DFT results

- banalsite (Na2BaAl4Si4O16) in Iba2, orthorhombic, temp. 300 K: DFT (r2SCAN) median phonon MFP for thermal transport 24 nm, median phonon group velocity (heat-carrying modes) 3.0 km/s, median lifetime of heat-carrying phonons 8.8 ps
- monoclinic Fe2Ge3O8 in C2/m, monoclinic, temp. 600 K: r2SCAN+U median phonon MFP for thermal transport 33 nm, median phonon group velocity (heat-carrying modes) 3.9 km/s, median lifetime of heat-carrying phonons 6.9 ps
- HgGa4Sb4Te in R3m, at 600 K: r2SCAN+rVV10 median phonon MFP for thermal transport 9.6 nm, median phonon group velocity (heat-carrying modes) 1.7 km/s, median lifetime of heat-carrying phonons 5.7 ps
- Sr4Fe4O11 in Cmmm, at 600 K: r2SCAN+U median phonon MFP for thermal transport 4.4 nm, median phonon group velocity (heat-carrying modes) 3.0 km/s, median lifetime of heat-carrying phonons 1.4 ps
- orthorhombic SrCaMgAs2 in Cmc21, orthorhombic, temp. 600 K: r2SCAN+rVV10 median phonon MFP for thermal transport 12 nm, median phonon group velocity (heat-carrying modes) 2.4 km/s, median lifetime of heat-carrying phonons 4.3 ps
- orthorhombic Mg2CdSeS2 in Cmc21, orthorhombic, temp. 300 K: r2SCAN+rVV10 median phonon MFP for thermal transport 130 nm, median phonon group velocity (heat-carrying modes) 2.1 km/s, median lifetime of heat-carrying phonons 61 ps
- BaRh2Ge4S6 in Pbca, at 300 K: DFT (r2SCAN) median phonon MFP for thermal transport 49 nm, median phonon group velocity (heat-carrying modes) 2.6 km/s, median lifetime of heat-carrying phonons 20 ps
- Ba3SiS5 in Pnma, at 300 K: r2SCAN+rVV10 median phonon MFP for thermal transport 32 nm, median phonon group velocity (heat-carrying modes) 2.2 km/s, median lifetime of heat-carrying phonons 14 ps